Calculated properties

r²SCAN gives alpha-AuTi a mean phonon frequency (Ti) of 229 cm-1 and a mean phonon frequency (Au) of 95 cm-1. HSE06 + SOC gives InPt2Hf2Sb in I-42d a undoped Seebeck coefficient (600 K) of -30 μV/K and a undoped Seebeck coefficient (900 K) of -52 μV/K. r²SCAN predicts that Au2RbCs5Br4 in C2 has a formation energy of -1.5 eV/atom. r²SCAN gives Nb4WMo3 in P4/mmm a volume of 17 Å³/atom. r2SCAN with HSE06 band edges gives a vacant chlorine site (Va_{Cl}) in NdOCl in P4/nmm (in the growth regime where the defect forms most readily) (remark: further charges may be stable) a formation energy with Fermi level at valence band top (charge +1) of -4.20 eV, a formation energy with Fermi level at valence band top (charge 0) of 0.47 eV and a formation energy with Fermi level at valence band top (charge -1) of 5.79 eV. r2SCAN+rVV10 with HSE06 band edges gives Fm-3m Cu(111) on Pnma LaAsTe(101) (remark: this method failed a lab check: a barrier's change between two metals on one substrate) an electron barrier of 0.13 eV. r²SCAN predicts that ErNiB4 in I4/mmm has a field gradient Vzz (Ni) of -3.44 ×10²¹ V/m², a field gradient's asymmetry (Ni) of 0.74, a quadrupole coupling size (Ni) of 13.5 MHz and a highest NQR line (Ni) of 7.34 MHz. r²SCAN gives the (0001) facet of Bi2SrO6 in P-31m an adsorption energy of H2O on a metal or metalloid ion of -1.07 eV, an adsorption energy of NH3 on a metal or metalloid ion of -0.95 eV and an adsorption energy of H2O on a metal or metalloid ion less that of NH3 of -0.13 eV. r2SCAN+rVV10 with HSE06 band edges predicts that the Imma Ca3GeO(110)/Cccm SrGa2Te4(010) heterointerface has a valence offset (film less substrate) of 1.11 eV and a conduction offset (film less substrate) of 0.87 eV. r2SCAN+rVV10 gives the Fm-3m Co(100)/I-42m Ag2BaGeS4(001) interface (remark: this method failed a lab check: work of separation) a work of separation of 1.52 J/m². r²SCAN predicts that Ga4ZnP4S in R3m has a shear modulus of 53 GPa and a Young's modulus of 132 GPa. r2SCAN+rVV10 gives C2H8I2N4S2 in C2/c an elastic constant (C46) of 1.7 GPa. r2SCAN+U predicts that Mo2Ra3O9 in Cm has a density of 7.73 g/cm³ and an energy above competing phases of 21 meV/atom. DD-r2SCANH with spin-orbit coupling predicts that ZnCdMg2S4 in I-42m has a computed band gap of 4.2 eV. r²SCAN predicts that Cs2Cu3SnF12 in P21/c has an electron mass (along b) of 6.2 m_e and an electron mass (along c) of 9.3 m_e. r2SCAN + SOC gives holes in K3Ag3As2 in R-3m a highest power factor over relaxation time (300 K) of 9.3 ×10¹⁰ W/(m K² s), a highest power factor over relaxation time (600 K) of 28 ×10¹⁰ W/(m K² s) and a highest power factor over relaxation time (900 K) of 42 ×10¹⁰ W/(m K² s). r²SCAN gives D019 Co3W a states at the Fermi level of 0.67 per eV per atom. r2SCAN+U gives MoNb2O6 in P2/c a computed band gap of 0.5 eV. r²SCAN gives SiO2 in P6222 a mean Bader basin volume (Si) of 2.7 Å³ and a mean Bader basin volume (O) of 19.1 Å³. LDA gives Hf2HgZnLa2As6 in Pm (remark: doubtful: it includes the strain energy of another functional's geometry) a formation energy of -0.9 eV/atom. r2SCAN+rVV10 predicts that non-crystalline Se-Ge-In (38 at.% Ge and 19 at.% In, balance Se) (remark: a learned potential made the glass; this method failed its lab check; its conductivities tend to be low) has a Allen-Feldman thermal conductivity (600 K) of 0.221 W/(m K). r2SCAN+rVV10 gives C6H6CeNO8S in P-1 an elastic constant (C44) of 22.4 GPa, an elastic constant (C55) of 14.1 GPa, an elastic constant (C66) of 8.3 GPa, an elastic constant (C14) of -3.2 GPa, an elastic constant (C15) of 1.7 GPa and an elastic constant (C16) of -2.3 GPa. r²SCAN predicts that SnCuLa in P63mc (remark: doubtful: this method may have relaxed the cell to another structure than the given one) has a density of states within about 0.2 eV of the Fermi level of 0.289 states/eV per atom, a shear modulus (Hill average) of 43.29 GPa, a Young's modulus (Hill average) of 107.8 GPa, an elastic constant C11 of 148.4 GPa, an elastic constant C12 of 50.07 GPa and an elastic constant C13 of 44.07 GPa. r2SCAN shifted to the HSE06 gap + SOC gives W3Te2Se4 in P3m1 a refractive index at 589 nm (across c) of 4.57 and a refractive index at 589 nm (along c) of 3.34. r2SCAN+U predicts that CaCo2P2O8 in C2/c has an energy above hull of 6 meV/atom and a density of 3.66 g/cm³. HSE06 gives the vacancy–carbon complex (Va_{B}–C_{B}) in hexagonal BN (remark: v_B can rearrange into a lower defect) a binding energy (positive if they attract) (C_B(+1) + v_B(-1) → C_B–v_B(0)) of 1.66 eV, a binding energy (positive if they attract) (C_B(0) + v_B(-1) → C_B–v_B(-1)) of 2.68 eV and a binding energy (positive if they attract) (C_B(0) + v_B(-2) → C_B–v_B(-2)) of 2.55 eV. r2SCAN+rVV10 and r2SCAN gives ZnCa2SbP in P21/m an electron Frohlich coupling of 0.828, an electron polaron binding of 24 meV, an electron polaron mass of 0.78 m_e, a hole Frohlich coupling of 0.556, a hole polaron binding of 16 meV and a hole polaron mass of 0.24 m_e. r2SCAN+rVV10 predicts that CuRbSbCl5 in C2/c has a computed least direct gap with spin-orbit coupling of 1.20 eV. PBEsol predicts that the (110) facet of Ga2Pd2PtRh in Pmc21 (film thickness 7.2 Å) has a density of states within about 0.2 eV of the Fermi level of 0.599 states/eV per atom. r²SCAN predicts that Al2Zn2MgSr in P-3m1 has a width of hyperbolic range of 0.00 eV and a mean interband ε2 from 800 to 2500 nm of 23. r2SCAN+U+rVV10 gives CuTlKBr4 in P-1 a net magnetic moment of 0.0 μB/atom. r²SCAN predicts that WCuO3F2 in P21/m has an elastic constant (C11) of 257 GPa, an elastic constant (C12) of 41.3 GPa, an elastic constant (C13) of 52.5 GPa, an elastic constant (C22) of 91.2 GPa, an elastic constant (C23) of 64.9 GPa and an elastic constant (C33) of 152 GPa.